With r²SCAN+D3(BJ), we obtain for BClBrI [P21/m] (at 1 GPa) a lowest optical phonon at the zone centre (negative if imaginary) of 29.90 cm⁻¹.
With GGA-PBEsol, we obtain for tetragonal CuKO [I4/mmm, No. 139] (under biaxial strain of -3% in the (001) plane) a lowest optical phonon at the zone centre (negative if imaginary) of 51.25 cm⁻¹.
Calculations on trigonal SnCdPbS3 [P3m1, No. 156] (under biaxial strain of +1.5% in the (0001) plane) with HISS yield a lowest optical phonon at the zone centre (negative if imaginary) of -49.21 cm⁻¹.
Calculations on beta-HfMo2O8 [C2/c] (+1.5% uniaxial strain along [100]) with PET-OMat-S (machine-learned potential) yield a lowest optical phonon at the zone centre (negative if imaginary) of 64.00 cm⁻¹.
With SevenNet-l3i5 (machine-learned potential), we obtain for orthorhombic Sn2PbCaO6 [Pmm2, No. 25] a lowest optical phonon at the zone centre (negative if imaginary) of 15.61 cm⁻¹.
Calculations on rhombohedral InMg3Ge8 [R-3m, No. 166] with MACE-MPA-0 (machine-learned potential) yield a lowest optical phonon at the zone centre (negative if imaginary) of 45.18 cm⁻¹.
Calculations on Zr2PdSi2 [Immm] with GGA-PBEsol yield a lowest optical phonon at the zone centre (negative if imaginary) of 138.2 cm⁻¹.
Calculations on monoclinic BiSbTe2S [P2/m, No. 10] with rVV10 yield a lowest optical phonon at the zone centre (negative if imaginary) of 37.61 cm⁻¹.
Calculations on tetragonal PbTe2 [I4/mcm, No. 140] (strained +2.25% in shear between [110] and [001]) with GGA-PBEsol yield a lowest optical phonon at the zone centre (negative if imaginary) of -30.23 cm⁻¹.
With GGA-PBEsol, we obtain for chalcopyrite AgGaSe2 [I-42d] a lowest optical phonon at the zone centre (negative if imaginary) of 24.77 cm⁻¹.
With GGA-PBEsol, we obtain for tetragonal HgLiFrS2 [I-4m2, No. 119] a lowest optical phonon at the zone centre (negative if imaginary) of 40.39 cm⁻¹.
Calculations on In2Ga2S5Se [C2] (-1.5% uniaxial strain along [100]) with MACE-MPA-0 (machine-learned potential) yield a lowest optical phonon at the zone centre (negative if imaginary) of 44.77 cm⁻¹.
Calculations on rhombohedral ordered CdS0.25Se0.25Te0.5 [R3m, No. 160] (external pressure of 3 GPa) with r²SCAN yield a lowest optical phonon at the zone centre (negative if imaginary) of 46.00 cm⁻¹.
Calculations on orthorhombic Sc2SSe2 [Immm, No. 71] with PET-OMat-S+D3(BJ) (machine-learned potential) yield a lowest optical phonon at the zone centre (negative if imaginary) of 102.9 cm⁻¹.
Calculations on trigonal LiCsGeF6 [P312, No. 149] (+3% (0001) biaxial strain, out-of-plane dimension fixed) with r²SCAN yield a lowest optical phonon at the zone centre (negative if imaginary) of 45.24 cm⁻¹.
Calculations on cubic SnCoFeCr [F-43m, No. 216] with PET-OMat-S (machine-learned potential) yield a lowest optical phonon at the zone centre (negative if imaginary) of 141.9 cm⁻¹.
With GGA-PBEsol, we obtain for tetragonal SnZn2CaSi [I-4m2, No. 119] a lowest optical phonon at the zone centre (negative if imaginary) of 21.27 cm⁻¹.
With PET-MAD-S 1.6 (machine-learned potential), we obtain for In3Ga2AlSb6 [P3m1] a lowest optical phonon at the zone centre (negative if imaginary) of 25.31 cm⁻¹, a mean lattice thermal conductivity at 300 K of 9.553 W/(m K), a lattice thermal conductivity across the c axis at 300 K of 11.10 W/(m K), a lattice thermal conductivity along the c axis at 300 K of 6.458 W/(m K) and a mean lattice thermal conductivity at 300 K with a single isotope of each element of 9.658 W/(m K).
Calculations on monoclinic InSb3Se3Te3 [Pm, No. 6] with r²SCAN+rVV10 yield a lowest optical phonon at the zone centre (negative if imaginary) of 40.32 cm⁻¹.
With r²SCAN, we obtain for tetragonal perovskite SRO [I4/mcm, No. 140] (-2% uniaxial strain parallel to [001]) a lowest optical phonon at the zone centre (negative if imaginary) of -128.9 cm⁻¹.
With PET-OMat-S (machine-learned potential), we obtain for wurtzite beryllium telluride [P6_3mc, No. 186] (external pressure of 1 GPa) a lowest optical phonon at the zone centre (negative if imaginary) of 63.84 cm⁻¹, a mean lattice thermal conductivity at 300 K of 65.26 W/(m K), a lattice thermal conductivity across the c axis at 300 K of 66.65 W/(m K), a lattice thermal conductivity along the c axis at 300 K of 62.48 W/(m K) and a mean lattice thermal conductivity at 300 K with a single isotope of each element of 122.6 W/(m K).
With HSE, we obtain for cubic FeRuZrSc [F-43m, No. 216] (-2.25% (001) biaxial strain, out-of-plane dimension fixed) a lowest optical phonon at the zone centre (negative if imaginary) of 212.8 cm⁻¹.
With HSE, we obtain for orthorhombic Bi4Se3O4 [Amm2, No. 38] (under biaxial strain of -3.6% in the (010) plane) a lowest optical phonon at the zone centre (negative if imaginary) of 30.73 cm⁻¹.
Calculations on tetragonal Co3Mn [I4/mmm, No. 139] with MEAM (force field) yield a lowest optical phonon at the zone centre (negative if imaginary) of 133.5 cm⁻¹.
With Stillinger-Weber (force field), we obtain for cinnabar-phase cadmium telluride (-0.5% uniaxial strain parallel to [1-100]) a lowest optical phonon at the zone centre (negative if imaginary) of 16.12 cm⁻¹.
With PET-OMat-S (machine-learned potential), we obtain for orthorhombic ZnCdGeO4 [Imma, No. 74] a lowest optical phonon at the zone centre (negative if imaginary) of 61.73 cm⁻¹.
With PET-MAD-S 1.6+D3(BJ) (machine-learned potential), we obtain for monoclinic BaSe2S [Cc, No. 9] (remark: doubtful: it relaxed to a cell whose proportions differ from the given one's by over 8%) a lowest optical phonon at the zone centre (negative if imaginary) of 31.71 cm⁻¹.
Calculations on InAl4N2P3 [R3m] (+1% biaxial strain in the (10-10) plane) with SevenNet-l3i5 (machine-learned potential) yield a lowest optical phonon at the zone centre (negative if imaginary) of 51.39 cm⁻¹.
With r²SCAN, we obtain for Sc3Se2Te2 [C2/m] a lowest optical phonon at the zone centre (negative if imaginary) of 76.05 cm⁻¹.
With PET-OMAD-S (machine-learned potential), we obtain for monoclinic ordered Ga0.5Al0.5P0.25Sb0.5As0.25 [C2, No. 5] a lowest optical phonon at the zone centre (negative if imaginary) of 68.77 cm⁻¹.
With HSE06+D3(BJ), we obtain for monoclinic Sn3S4Se2 [C2/m, No. 12] (-1.5% uniaxial strain parallel to [010]) a lowest optical phonon at the zone centre (negative if imaginary) of 50.90 cm⁻¹.
Calculations on tetragonal Ag3ZrSc2 [P4/mmm, No. 123] with MACE-MPA-0 (machine-learned potential) yield a lowest optical phonon at the zone centre (negative if imaginary) of 70.73 cm⁻¹.